We ran DFT-r2SCAN on In3Ti2S8 (Imm2) and found that its unit cell volume (Z = 2) is 577.2 Å³.
When TiNbCu6 (Pmm2) is calculated with PET-OMAD-S (machine-learned potential), the unit cell volume (8 atoms) is 101.6 Å³ and the volume per atom is 12.69 Å³.
We ran DFT-PBEsol on MoCo3 (Pmmn) and found that its unit cell volume (8 atoms) is 89.18 Å³.
When Hf2ZrSnN (Cmcm) is calculated with DFT-r2SCAN, the conventional cell volume is 355.8 Å³ and the number of atoms in the cell is 20.
We ran DFT-r2SCAN on La4In2S (C2/m) and found that its unit cell volume (Z = 2) is 452.9 Å³.
When RuAsO4 (I41md) is calculated with DFT-PBEsol, the cell volume V (24 atoms) is 244.3 Å³.
We ran DFT-r2SCAN on cobaltite (cobalt arsenide sulfide) and found that its cell volume (12 atoms) is 172.0 Å³.
When α-quartz SiO2 (P3221) is calculated with non-SCC DFTB (tight binding), the unit cell volume (Z = 3) is 110.7 Å³.
When Pd5ZnSe (P4/mmm) is calculated with DFT-PBEsol, the volume of the unit cell is 106.7 Å³ and the number of formula units Z is 1.
When MgCdCo4O6 (P3m1) is calculated with PET-OMat-S (machine-learned potential), the volume of the conventional unit cell is 156.4 Å³ and the number of atoms in the cell is 12.
When NaAgGa2O4 (I-4) is calculated with DFT-r2SCAN, the unit cell volume (Z = 2) is 212.0 Å³.
We ran r²SCAN+rVV10 on SnP2S7 (P2/c) and found that its cell volume (Z = 2) is 498.8 Å³ and its volume per atom is 24.94 Å³.
We ran r²SCAN+rVV10 on BaCaMnSe3 (Cmcm) and found that its unit cell volume is 659.8 Å³, its number of atoms in the cell is 24 and its volume per atom is 27.49 Å³.
When SrLaRu4As4 (P4/mmm) is calculated with DFT-r2SCAN, the cell volume is 195.2 Å³ and the number of atoms in the cell is 10.
When elemental sulfur (Cmcm) is calculated with rev-vdW-DF2, the volume of the conventional unit cell is 188.4 Å³, the number of atoms in the cell is 8 and the volume per atom is 23.55 Å³.
We ran PET-OMat-S (machine-learned potential) on Hf3Ni (I4/mmm) and found that its cell volume V is 305.5 Å³ and its number of atoms in the cell is 16.